Crystal & Method & Remark & Cahill-Pohl minimum thermal conductivity at 300 K [W/m·K] & High-temperature minimum thermal conductivity (Cahill model) [W/m·K] & Longitudinal elastic wave speed [km/s] & Shear sound velocity [km/s] \\
\hline
SiC₁.₇₇₈ glass (2.861 g/cm3) & r2SCAN+rVV10 & a learned potential made the glass & 1.7 & 2.8 & 10.9 & 6.55 \\